* Y2MnAl3 (R-3m): r²SCAN bulk modulus K 79 GPa
* CsCe(CO3)2 (C2/c): HSE largest magnitude of the magnetisation integrated over one Ce-centred atomic sphere 0.95 μB
* SnB2O3F2 (P31m, no. 157), F_i, in the growth that favours it most: r²SCAN+rVV10 with HSE06 band edges formation energy in the +1 charge state with the Fermi level at the valence band maximum 0.03 eV, formation energy in the 0 charge state with the Fermi level at the valence band maximum 2.18 eV, formation energy in the -1 charge state with the Fermi level at the valence band maximum 4.02 eV
* PbCd2S3 (Imm2, no. 44): r²SCAN computed energy band gap 2.08 eV
* MgY2 (I4/mmm, no. 139): r²SCAN+SOC computed energy band gap 0.00 eV
* ScHfSn (P6_3/mmc, no. 194): GGA-PBEsol magnetic moment 0.00 μ_B/atom
* CdHfAs2 (R-3m, no. 166): GGA-PBEsol electronic density of states near the Fermi level (within about 0.2 eV) 0.285 states/eV per atom, average Fermi velocity 5.567 10⁵ m/s
* Rb3SbO3 (P213): at 0 K, r²SCAN+rVV10 largest clamped electro-optic coefficient 0.10 pm/V, highest clamped EO figure of merit n³r 0.50 pm/V, clamped n³r/ε in the optimal direction (ε parallel to the applied field) 0.07 pm/V
* BSeCl (Amm2), +2% uniaxial strain along [010]: HSE06+BSE exciton binding energy (lowest direct state) 1.061 eV, optical gap (lowest bright exciton) 1.904 eV
* K3Y2NpTe6 (C2/m, no. 12): r²SCAN+rVV10 shifted to the HSE06 gap computed absorption onset energy minus bandgap 0.64 eV, 589 nm absorption coefficient due to k-conserving transitions 0.00 per μm, limiting efficiency of a 0.5-micrometre-thick solar cell based on the direct absorption spectrum 11.6 %
* cubic PdCu3 (110)/cubic CuI (110) interface: r²SCAN+rVV10 minimum interfacial distance 2.38 Å, interface dipole (ID) -0.422 eV
* Sn2Sb2O5 (Cmc21): r²SCAN+rVV10 magnetic moment 0.00 μ_B/atom
* Au6CdAs (Pmm2, no. 25): PET-OMat-S (machine-learned potential) (remark: without LO-TO splitting) highest-frequency Γ mode without LO–TO splitting 135 1/cm
* tetragonal MgF2 (100)/cubic MgO (100) interface: r²SCAN+rVV10 ideal work of separation 0.929 J/m^2, minimum interfacial distance 1.98 Å, interface dipole (ID) 0.443 eV
* CdO (F-43m, no. 216), at 300 K: r²SCAN wavenumber below which vibrational modes carry 50% of the heat current 54 1/cm, wavenumber below which vibrational modes carry 90% of the heat current 112 1/cm
* Mo6Ni7 (R-3m), (0001) surface: BEEF-vdW, on RPBE's structures E_ads(H) from BEEF-vdW -0.65 eV, E_ads(Cl) from BEEF-vdW -2.00 eV, E_ads(H) − E_ads(Cl) (BEEF-vdW) 1.36 eV
* chalcopyrite BeSiAs2 (I-42d), (110) surface: r²SCAN (remark: on (110), nearest to As and Si) activation barrier E_a for dissociative adsorption of H2(g) calculated with the r2SCAN functional 0.443 eV, dissociation barrier of adsorbed H2 (r2SCAN) 0.50 eV, energy of the H2 dissociation transition state with the r2SCAN functional 0.44 eV
* Al5P3Se3 (Pmm2, no. 25): r²SCAN Fröhlich polaron constant α of conduction electrons 0.499, binding energy of the electron polaron 22 meV, polaronic electron mass 0.42 m0, valence-band Fröhlich constant 0.935, hole polaron binding energy 44 meV, effective mass of the hole polaron 1.3 m0
* K2BiAuCl6 (P1): r²SCAN+rVV10 volume 30.1 A^3/atom
* Mg2Ni3Cu (R-3m, no. 166): r²SCAN reflectivity (450 nm) 47 %, reflectivity (550 nm) 63 %, reflectivity (633 nm) 64 %, reflectivity (650 nm) 65 %
* Cs2LiTiF6 (C2/m): r²SCAN+U shifted to the HSE06 gap static index of refraction (electronic only) 1.50, high-frequency dielectric constant 2.26, refractive index at 589 nm 1.51, Δn(λ → ∞) 0.014, birefringence at 589 nm 0.015, ν_d 75
* ZnTa2O6 (C2, no. 5), -1.2% biaxial strain in the (001) plane: HSE computed energy band gap 5.66 eV [measured: unstrained ZnTa2O6 (Pbcn): band gap 4.36 eV]
* CoMnAlO4 (P4_122, no. 91): r²SCAN+U hole effective density of states (Nv) at 300 K 9.2e+19 cm^-3, energy separation to the next valence band of the same spin 0.14 eV, E_VBM − E_VBM(opposite spin) 1.42 eV
* LaSiP3 (P2_1/c, no. 14), Se_P, site 4e at 0.32 0.71 0.74, in the growth that favours it most: r²SCAN with HSE06 band edges (remark: further charges may be stable) formation energy with the Fermi level at midgap 0.43 eV